First-principles data

Cd₂Pt (space group #63) by PET-OMAD-S (machine-learned potential) => softest optical mode frequency at q = 0 (negative if unstable) 61.64 cm-1
BaMn3Ti18O38 (space group P-1) by r²SCAN+U => conduction-band density-of-states effective mass 7.5 m0, effective density of states for electrons at T = 300 K 5.2e+20 per cm³, splitting between the lowest CB and the next like-spin CB 0.00 eV, separation between the spin-up and spin-down conduction band minima 0.11 eV, m_h 11 m0, m*_DOS,h 7.2 m0
rhombohedral Ti₈C₅ (011̄2)/cubic PbS (100) by r²SCAN+rVV10 => closest atomic contact across the interface 2.37 Å, interface dipole barrier 0.339 eV
CaIrTi (space group #129) by PET-OMat-S (machine-learned potential) => isotropic shear modulus μ (Hill approximation) 21.94 GPa, E_Hill 58.77 GPa, single-crystal elastic constant C11 108.6 GPa, single-crystal elastic constant C12 68.41 GPa, single-crystal elastic constant C13 50.20 GPa, single-crystal elastic constant C33 54.74 GPa
C₁₀H₁₄CdN₈O₂ (space group #2) by r²SCAN+rVV10 => d_NN(C–H) 1.09 Å, d_NN(C–N) 1.17 Å, d_NN(C–O) 1.25 Å, d_NN(Cd–N) 2.29 Å
CeFeGe₃ (space group #107), under 2.5 GPa by DFT-r2SCAN => cell parameter a 4.231 Å, unit cell dimension c 9.811 Å, crystallographic density D_x 7.824 g/cm3, mean nearest-neighbour distance 2.419 Å, shortest Fe–X distance (X in the first shell) 2.228 Å, maximum distance from Fe to its first-shell neighbors 2.299 Å [experiment: CeFeGe3 (BaNiSn3 type, I4mm) at ambient pressure: a = 4.332 Å]
TiAuIn (space group R3m) by DFT-r2SCAN => cell volume per atom 20.8 A^3/atom
amorphous Ge₀.₃₅Te₀.₃₄S₀.₃₁ by r²SCAN+rVV10 (remark: a learned potential made the glass) => mass density ρ_m 4.32 g/cm3
Cu₃Pt₃Sc₂ (space group #47) by DFT-r2SCAN => Fermi-level DOS including spin-orbit effects 0.45 per eV per atom, cohesive energy with SOC 5.10 eV atom⁻¹
O₁₂Rb₂TaTe₃ (space group #166) by DFT-r2SCAN => E_f -1.69 eV atom⁻¹
BaPbO3 (space group Imma) by HSE06 with spin–orbit coupling => equilibrium electron-hole pair density of the undoped crystal at 300 K 1.9e+15 per cm³, equilibrium electron-hole pair density of the undoped crystal at 600 K 6.1e+17 per cm³, equilibrium electron-hole pair density of the undoped crystal at 900 K 5.2e+18 per cm³
Lu2Ti4O11 (space group C2/c), Al on Ti's site, site 8f at 0.03 0.48 0.4 by r²SCAN with HSE06 band edges (remark: further charges may be stable) => charge-state transition level (2+/0) referenced to the VBM 0.76 eV, charge-state transition level (2+/0) under the CBM 4.05 eV, acceptor ionization energy (0/-) 1.13 eV, charge-state transition level (0/-) under the CBM 3.67 eV
AgCr₄MnS₈ (space group #216) by DFT-HSE06 => theoretical band gap in one spin channel 2.73 eV
La8AuAl2 (space group C2/m) by DFT-r2SCAN => 5d orbital population per La atom (occupied states) 2.3, La 5d-band center vs. E_F (occupied states) -1.27 eV, 4f orbital population per La atom (occupied states) 0.1, La 4f-band center vs. E_F (occupied states) -0.90 eV, 5d orbital population per Au atom (occupied states) 9.5, Au 5d-band center vs. E_F (occupied states) -5.15 eV
Ga₂Mg₅Sr (space group #71) by PET-OMAD-S (machine-learned potential) => softest optical mode frequency at q = 0 (negative if unstable) 82.89 cm-1
AcCuS₅U (space group #15) by r²SCAN+rVV10 => 3d orbital population per Cu atom (occupied states) 9.7, centre of gravity of the occupied Cu 3d states with respect to the top of the valence band -1.84 eV, 6d orbital population per Ac atom (occupied states) 1.7, 5f orbital population per Ac atom (occupied states) 0.4, centre of gravity of the occupied Ac 5f states with respect to the top of the valence band -2.69 eV, 6d orbital population per U atom (occupied states) 2.8
HgSe₄SiTl₂ (space group #121) by r²SCAN with spin–orbit coupling (remark: The undoped crystal's own electrons and holes change the coefficient by 10 μV/K or more up to 10¹⁸ per cm³ at 900 K, and the second set's often at heavier doping and lower temperature too. Those values hang on the gap, and on giving electrons and holes the same relaxation time. r2SCAN usually makes a gap too narrow. HSE06 gives these bands a gap of 1.10 eV) => Seebeck coefficient at zero doping and T = 600 K -191 uV/K, Seebeck coefficient at zero doping and T = 900 K -204 uV/K
cubic ScN (100)/scheelite-type ZrGeO₄ (001) by r²SCAN+rVV10 => W_sep 1.07 J/m², closest atomic contact across the interface 1.97 Å, interface dipole barrier -1.16 eV
AuPdPtTi (space group #119) by r²SCAN+SOC (remark: doubtful: it includes the strain energy of another functional's geometry) => E_f -0.69 eV atom⁻¹
Cl₄Cu₂Zn (space group #121) by MACE-MPA-0+D3(BJ) (machine-learned potential) => incompressibility 27 GPa
FNa₃Te (space group #221), under 6 GPa by DFT-PBEsol (remark: without LO-TO splitting) => top zone-centre optical mode 338 cm-1
Ba₂BiSb (space group #38) by DFT-HSE06 => theoretical band gap 0.00 eV
Ca₂P₂S₆ (space group #14), p-type conduction by r²SCAN with spin–orbit coupling => S at carrier concentration 1e+18 cm⁻³ and T = 300 K 700 uV/K, S at carrier concentration 1e+19 cm⁻³ and T = 300 K 502 uV/K, S at carrier concentration 1e+20 cm⁻³ and T = 300 K 305 uV/K, S at carrier concentration 1e+21 cm⁻³ and T = 300 K 122 uV/K
Mg2TeSe (space group P3m1), interstitial H, in the growth that favours it most by r²SCAN+rVV10 with HSE06 band edges => formation energy at the VBM for charge state +1 0.71 eV, formation energy at the VBM for charge state -1 3.36 eV